{"formula": "Ba3SrO4", "sg": "Cmmm, No. 65", "case": "(201) facet, outermost layer Ba3SrO4, subsurface Ba3SrO4", "xc": "r2SCAN", "surface formation energy [J/m²]": 0.42}
{"formula": "Ag4CuCd7In4Se15At", "sg": "P1, No. 1", "case": "(010) facet", "xc": "r2SCAN", "surface formation energy [J/m²]": 0.34}
{"formula": "TaRh3", "sg": "P63/mmc", "case": "(0001) surface, 13.3 Å film", "xc": "HSE06", "remark": "doubtful: it includes the strain energy of another functional's geometry", "surface formation energy [J/m²]": 2.70}
{"formula": "Ca7Mn(O2)8", "sg": "P1", "case": "(100) surface", "xc": "r2SCAN", "surface formation energy [J/m²]": 0.54}
{"formula": "YbAu2In", "sg": "Fm-3m, No. 225", "case": "(331) facet", "xc": "r2SCAN+rVV10", "surface formation energy [J/m²]": 1.14}
{"formula": "MgCdS2", "sg": "R3m", "case": "(11-20) surface, 10.2 Å film", "xc": "r2SCAN", "surface formation energy [J/m²]": 0.56}
{"formula": "Ba2C3", "sg": "Pnnm", "case": "(101) surface", "xc": "r2SCAN", "surface formation energy [J/m²]": 0.50}
{"formula": "Ta2Mo2C3", "sg": "C2/m, No. 12", "case": "(31-1) facet", "xc": "r2SCAN", "surface formation energy [J/m²]": 1.87}